First-principles data

[DFT-r2SCAN] TmNiGe2 [Cmcm]: interband ε2 (3 eV) = 14, interband ε2 (5 eV) = 11
[DFT-r2SCAN] Y3Pt2Ga4 [C2/m]: interband ε2 (0.5 eV) = 57, interband ε2 (0.75 eV) = 40, interband ε2 (1 eV) = 40, interband ε2 (1.25 eV) = 41, interband ε2 (1.5 eV) = 30, interband ε2 (2 eV) = 18
[DFT-r2SCAN] Ta3V3C [Fd-3m]: interband ε2 (3 eV) = 18, interband ε2 (5 eV) = 12
[DFT-r2SCAN] Pd8Ga2Sn [Immm]: interband ε2 (0.5 eV) = 46, interband ε2 (0.75 eV) = 34, interband ε2 (1 eV) = 33, interband ε2 (1.25 eV) = 32, interband ε2 (1.5 eV) = 25, interband ε2 (2 eV) = 21
[DFT-r2SCAN] La2Ni3CuGe4 [P-4m2]: interband ε2 (0.5 eV) = 53, interband ε2 (0.75 eV) = 38, interband ε2 (1 eV) = 25, interband ε2 (1.25 eV) = 18, interband ε2 (1.5 eV) = 15, interband ε2 (2 eV) = 11
[DFT-r2SCAN] Sc3Zn3N [Fd-3m]: interband ε2 (0.5 eV) = 33, interband ε2 (0.75 eV) = 37, interband ε2 (1 eV) = 29, interband ε2 (1.25 eV) = 35, interband ε2 (1.5 eV) = 28, interband ε2 (2 eV) = 14
[DFT-r2SCAN] Ti2CuN [Cmcm]: interband ε2 (0.5 eV) = 53, interband ε2 (0.75 eV) = 48, interband ε2 (1 eV) = 37, interband ε2 (1.25 eV) = 32, interband ε2 (1.5 eV) = 28, interband ε2 (2 eV) = 19
[DFT-r2SCAN] CaY2Zn4Si4 [Immm]: interband ε2 (3 eV) = 17, interband ε2 (5 eV) = 9.1